Computed values

r2SCAN+U gives Ba2Pb2CuFeO6 (No. 30) a magnetic moment per formula unit of 0.00 μB.

r2SCAN gives D019 Fe3Sn a magnetic moment per formula unit of 7.99 μB.

r2SCAN predicts that KCaMoReO8 (No. 13) has a magnetic moment per formula unit of 0.00 μB.

r2SCAN+rVV10 predicts that Hg3Cd2Te5 (No. 154) has a magnetic moment per formula unit of 0.00 μB.

r2SCAN predicts that Hf5B6 (No. 65) has a magnetic moment per formula unit of 0.00 μB.

LDA gives HfRuVN3 (No. 107) a magnetic moment per formula unit of 0.48 μB.

LDA predicts that FeRhNi4 (No. 38) has a magnetic moment per formula unit of 6.04 μB.

r2SCAN predicts that W35C37 (No. 38) has a magnetic moment per formula unit of 0.00 μB.

r2SCAN predicts that Co3InN (Pm-3m) has a magnetic moment per formula unit of 3.30 μB.

r2SCAN predicts that Sr3TiO5 (P4/ncc) has a magnetic moment per formula unit of 0.00 μB.

r2SCAN+rVV10 gives rock-salt InSb (Fm-3m) a magnetic moment per formula unit of 0.00 μB.

r2SCAN gives HfVInC (No. 187) a magnetic moment per formula unit of 0.00 μB.

r2SCAN+rVV10 predicts that K2Hg7 (No. 164) has a magnetic moment per formula unit of 0.00 μB.

optB86b-vdW+U+SOC predicts that PrAgSb2 (P4/nmm) (remark: other calculations of this phase find no net moment) has a magnetic moment per formula unit of 1.98 μB.

LDA predicts that Fe4CoNiB4 (No. 12) (remark: another spin order may be lower) has a magnetic moment per formula unit of 7.24 μB.

optB86b-vdW gives CoAg7 (No. 139) (remark: not the ground state) a magnetic moment per formula unit of 1.67 μB.

r2SCAN predicts that UScPt6 (No. 123) has a magnetic moment per formula unit of 0.00 μB.

r2SCAN predicts that Er4Pd3Cu (No. 25) (remark: 4f moments left out) has a magnetic moment per formula unit of 0.00 μB.

r2SCAN predicts that cubic MgSiO3 perovskite has a magnetic moment per formula unit of 0.00 μB.

PBEsol gives Ce4H(NH2)3N4 (No. 1) a magnetic moment per formula unit of 0.00 μB.

r2SCAN predicts that CeNiZn2 (Cmcm) has a magnetic moment per formula unit of 0.00 μB.

r2SCAN+rVV10 gives GeSiS4 (No. 14) a magnetic moment per formula unit of 0.00 μB.

r2SCAN predicts that BaMg2Bi2 (No. 62) has a magnetic moment per formula unit of 0.00 μB.

r2SCAN+rVV10 predicts that AlO(NO3) (No. 173) has a magnetic moment per formula unit of 0.00 μB.

r2SCAN predicts that TiCu3Au2 (P-1) has a magnetic moment per formula unit of 0.00 μB.

r2SCAN predicts that Zr2CrFe3 (R-3m) (remark: not the ground state; doubtful) has a magnetic moment per formula unit of 3.75 μB.

r2SCAN predicts that BaCo4N2 (No. 2) (remark: the magnetic order is undecided) has a magnetic moment per formula unit of 7.41 μB.

r2SCAN predicts that Sc2PdB3C3Bi (No. 143) has a magnetic moment per formula unit of 0.00 μB.

r2SCAN+rVV10 gives TiCoGe (No. 189) (remark: other calculations of this phase find no net moment) a magnetic moment per formula unit of 0.52 μB.

r2SCAN gives Lu3O4F (No. 15) a magnetic moment per formula unit of 0.00 μB.

MS-PBEl gives Pd2PtNi3 (No. 166) (remark: another spin order may be lower) a magnetic moment per formula unit of 3.56 μB.

HSE06 predicts that CaHgO2 (No. 166) has a magnetic moment per formula unit of 0.00 μB.